Calculated properties

LaCuO3 (Pm-3m) by r2SCAN meta-GGA -> unit cell volume 56.65 Å³, number of atoms in the cell 5
Hf2ZrTiO8 (R3m) by r2SCAN+D3(BJ)-ATM -> unit cell volume (hexagonal axes, 36 atoms) 374.2 Å³
Ge4Sn5SiC6 (Cm) by PET-MAD-S 1.6 (machine-learned potential) -> unit-cell volume 535.5 Å³, number of formula units Z 2
KCuCO3 (Cmce) by r2SCAN meta-GGA -> unit cell volume (48 atoms) 656.6 Å³, volume per atom 13.68 Å³